DFT-r2SCAN run on Cu3Ag (P21/m) finished: mean interband ε″ (800–2500 nm) = 6.9
DFT-r2SCAN run on orthorhombic LaAg2Al5 (Immm, no. 71) finished: mean interband ε″ (800–2500 nm) = 38
DFT-r2SCAN run on Y5ScRu6 (Immm) finished: mean interband ε″ (800–2500 nm) = 11
DFT-r2SCAN run on orthorhombic Mg3Ni4As4 (Immm, no. 71) finished: mean interband ε″ (800–2500 nm) = 20
DFT-r2SCAN run on TmRu2Ge2 (I4/mmm) finished: mean interband ε″ (800–2500 nm) = 22
DFT-r2SCAN run on tetragonal WCr2Ga (P4/mmm, no. 123) finished: mean interband ε″ (800–2500 nm) = 20
DFT-r2SCAN run on monoclinic Y4Rh2InGe4 (C2/m, no. 12) finished: mean interband ε″ (800–2500 nm) = 25
DFT-r2SCAN run on orthorhombic CaAuGe2 (Cmcm, no. 63) finished: mean interband ε″ (800–2500 nm) = 25
DFT-r2SCAN run on tetragonal Ca5Cu2Sn (I4/mcm, no. 140) finished: mean interband ε″ (800–2500 nm) = 31
DFT-r2SCAN run on orthorhombic LaPt2Ga (Pnma, no. 62) finished: mean interband ε″ (800–2500 nm) = 31
DFT-r2SCAN run on tetragonal ZrNbCu2Ge4 (P4mm, no. 99) finished: mean interband ε″ (800–2500 nm) = 31
DFT-r2SCAN run on TiMnCo2Rh2Al2 (P-4m2) finished: mean interband ε″ (800–2500 nm) = 22
DFT-r2SCAN run on Co3Rh (Pmm2) finished: mean interband ε″ (800–2500 nm) = 48
DFT-r2SCAN run on hexagonal Er2RhSi3 (P63/mmc, no. 194) finished: mean interband ε″ (800–2500 nm) = 23
DFT-r2SCAN run on orthorhombic ScZrGa3 (Cmcm, no. 63) finished: mean interband ε″ (800–2500 nm) = 24
DFT-r2SCAN run on tetragonal SrCaMg (I4mm, no. 107) finished: mean interband ε″ (800–2500 nm) = 21
DFT-r2SCAN run on HfNi2Ga5 (I4/mmm) finished: mean interband ε″ (800–2500 nm) = 33
r2SCAN+rVV10 run on tetragonal Sr7Sb3N2 (I4/mmm, no. 139) finished: mean interband ε″ (800–2500 nm) = 4.1
DFT-r2SCAN run on hexagonal Zr5Si3Bi (P63/mcm, no. 193) finished: mean interband ε″ (800–2500 nm) = 35
DFT-r2SCAN run on tetragonal CoNiPd2 (P4/mmm, no. 123) finished: mean interband ε″ (800–2500 nm) = 32
DFT-r2SCAN run on Ti3Mo2In (P4/mmm) finished: mean interband ε″ (800–2500 nm) = 33
DFT-r2SCAN run on monoclinic MgPt2Au8 (C2/m, no. 12) finished: mean interband ε″ (800–2500 nm) = 29
DFT-r2SCAN run on orthorhombic Sr2Rh2Ga (Immm, no. 71) finished: mean interband ε″ (800–2500 nm) = 19
DFT-r2SCAN run on orthorhombic CaAu7Zn5 (Imm2, no. 44) finished: mean interband ε″ (800–2500 nm) = 58